Simulation summary

C2H4O6P2Sn2 (space group P21/c, no. 14) by r2SCAN+rVV10 -> shear modulus G 20.9 GPa, modulus of elasticity 48.8 GPa, Poisson's coefficient ν 0.17, ρ 3.61 g/cm³, K 21.0 GPa, universal anisotropy index A^U 1.2
Au5Pt4P (space group C2/m, no. 12) by r2SCAN -> E_f -0.14 eV per atom
VPu2K2S6 (space group C2/m, no. 12) by r2SCAN+rVV10 -> shortest V–S distance 2.51 Å, shortest Pu–S distance 2.70 Å, shortest K–S distance 3.14 Å
ThNI (space group P4/nmm), at 300 K by r2SCAN+rVV10 -> third-order force as a percentage of the second-order force for classical thermal displacements 12, four-phonon percentage of the total scattering rate of heat-carrying phonons 13, wave-like tunneling share of κ_L in percent 1
SiP (space group C2/m, no. 12) by r2SCAN+rVV10 shifted to the HSE06 gap -> long-wavelength refractive index 3.00, optical dielectric constant 9.02, refractive index at 589 nm 3.31, Δn(λ → ∞) 0.214, birefringence (λ = 589 nm) 0.242, lowest photon energy with direct absorption coefficient α_dir ≥ 1 μm⁻¹ 2.31 eV
AuBa4 (space group I41/amd, no. 141) by r2SCAN -> ρ 4.63 g/cm³
(C10H10N2I)(PF6) (space group C2/m) by r2SCAN+SOC -> SOC-induced valence-band spin splitting 0.00 meV, linear-in-k valence-band spin-splitting parameter 0.00 eV Å, spin splitting Δ_CB 0.00 meV, linear spin-splitting coefficient of the conduction band 0.00 eV Å
MgNaK3Cl6 (space group R-3c, no. 167) by r2SCAN+rVV10 -> E above hull 0.0 meV/atom, cohesive energy per atom 3.51 eV per atom, ρ 2.23 g/cm³
C4H6N11NaO2 (space group C2/c), holes by r2SCAN+SOC -> thermoelectric power (TEP) at 300 K with doping of 1e+18 per cubic centimetre 630 μV/K, thermoelectric power (TEP) at 300 K with doping of 1e+19 per cubic centimetre 432 μV/K, thermoelectric power (TEP) at 300 K with doping of 1e+20 per cubic centimetre 239 μV/K, thermoelectric power (TEP) at 300 K with doping of 1e+21 per cubic centimetre 73 μV/K
ZnLa (space group Pnma, no. 62) by r2SCAN -> smallest zinc–zinc separation d_min 2.84 Å, shortest La–Zn distance 3.13 Å
YRh6Sb4 (space group P-6m2) by r2SCAN -> shear modulus G 49 GPa, modulus of elasticity 135 GPa
brannerite-type V2MgO6 (space group C2/m, no. 12) by r2SCAN+U with the gap of HSE06, with independent particles -> Im(ñ) of the film at 248 nm 1.18, index of refraction of the film at 248 nm 3.17
GaAuTi (space group F-43m, no. 216) by r2SCAN -> band gap E_g neglecting spin-orbit coupling (r2SCAN) 0.75 eV
Pd4S0.75Se0.25 (space group P-421c), random alloy by r2SCAN -> average volume per atom 15.1 Å³/atom
Mg4Ni5Sn6 (space group R3m) by r2SCAN -> mean Mg Bader volume 6.2 Å3, mean Ni Bader volume 19.7 Å3, mean Sn Bader volume 26.4 Å3
CsTiVBr6 (space group C2) by r2SCAN+U+rVV10 -> net magnetic moment μ 0.00 Bohr magnetons per atom